## alpha-gallium(III) arsenate, hole-type charge carriers
r2SCAN + SOC results
remark: The holes are so heavy that they may hop rather than move in bands, which the calculation assumes
absolute Seebeck coefficient S(T = 900 K) at doping level N = 1e+18 cm⁻³: 898 uV/K
absolute Seebeck coefficient S(T = 900 K) at doping level N = 1e+19 cm⁻³: 700 uV/K
absolute Seebeck coefficient S(T = 900 K) at doping level N = 1e+20 cm⁻³: 502 uV/K
absolute Seebeck coefficient S(T = 900 K) at doping level N = 1e+21 cm⁻³: 302 uV/K